Within r2SCAN+rVV10 with HSE06 band edges, P on S's site in CdS (P63mc) (site 2b at 1/3 2/3 0.96) is found to have a trap level E_t − E_v (+/2+) of 0.17 eV, a trap depth E_c − E_t (+/2+) of 2.00 eV, a trap level E_t − E_v (-/0) of 1.03 eV and a trap depth E_c − E_t (-/0) of 1.14 eV.
Within r2SCAN+U, α-MoNiO4(22-1) (C2/m, no. 12) is found to have a surface energy of 0.67 J/m2.
Cu vacancy in TlCuThSe3 (Cmcm) (in the growth that favours it most) was studied in r2SCAN+rVV10 with HSE06 band edges, where its defect formation energy at the valence band maximum (q = +1) equals 1.28 eV, its defect formation energy at the valence band maximum (q = 0) equals 1.11 eV and its defect formation energy at the valence band maximum (q = -1) equals 1.13 eV.
Within LDA, Cu2HgSnTe4 (I-42m) (+2.4% uniaxial strain along [001], other dimensions held) is found to have a calculated energy band gap of 0.00 eV.
Within HSE06, Al4Sc2InN7 (R3m, no. 160) (biaxially strained by -2% in the (0001) plane) is found to have a calculated minimum direct band gap of 2.585 eV.
Au6CuSb (P4/mmm, no. 123) was studied in r2SCAN, where its Sb NQCC (absolute value) equals 180 MHz and its frequency of the uppermost Sb NQR line equals 54.0 MHz.
Within r2SCAN, LaGaTeO6 (P312) is found to have a compression modulus of 146 GPa.
half-Heusler IrTaGe (biaxially strained by +2% in the (110) plane, cell otherwise fixed) was studied in PBEsol, where its calculated minimum direct band gap equals 1.464 eV.
Sr5Sb3O (I4/mcm, no. 140) was studied in r2SCAN+rVV10, where its energy above hull (E_hull) equals 28 meV atom⁻¹, its cohesive energy (E_coh) equals 3.99 eV/atom, its calculated density equals 4.77 g/cm^3 and its formation enthalpy with spin-orbit coupling equals -1.665 eV/atom.
InAu4Sc (Cmmm, no. 65) was studied in r2SCAN, where its real part ε_1 of the complex permittivity for 633 nm light equals 3.7 and its imaginary dielectric function ε_2(633 nm) equals 21.
Within r2SCAN, Ga2Th3P2 (R-3m, no. 166) is found to have a compression modulus of 107 GPa.
Within r2SCAN+rVV10 with HSE06 band edges, the point defect S_Cd in ordered CdTe0.75S0.25 (Pmn21, no. 31) (Wyckoff site 2a, (x, y, z) = (0, 0.83, 0.46), atomic chemical potentials minimizing the defect formation energy) (remark: further charges may be stable) is found to have a formation energy (E_F = E_g/2) of 2.30 eV.
Within HSE06, Al8NiTi2 (P4/mmm, no. 123) is found to have a C33 of 189.3 GPa, a C44 of 67.30 GPa, a VRH Poisson's ratio of 0.258, a longitudinal sound velocity v_l (polycrystalline) of 7.543 km/s, a speed of sound (shear waves, polycrystal) of 4.307 km/s and a Θ_D (elastic) of 574.0 K.
Pd7CuAs2 (I4/mmm) was studied in r2SCAN, where its Pd 4d electron count per atom (filled states) equals 9.2, its mean energy of the filled palladium 4d states measured from the Fermi level equals -3.07 eV, its Cu 3d electron count per atom (filled states) equals 9.8, its mean energy of the filled copper 3d states measured from the Fermi level equals -1.92 eV, its As 4s electron count per atom (filled states) equals 1.6 and its mean energy of the filled arsenic 4s states measured from the Fermi level equals -12.29 eV.
Within PET-OMAD-S (machine-learned potential), ordered In0.5Al0.5As0.25Sb0.75 (P-4m2, no. 115) is found to have a compression modulus of 49 GPa.
Within MACE-MPA-0 (machine-learned potential), CuCaCN (P4/nmm, no. 129) is found to have a min. optical phonon freq. at Γ (imag. as negative) of 115.3 cm-1.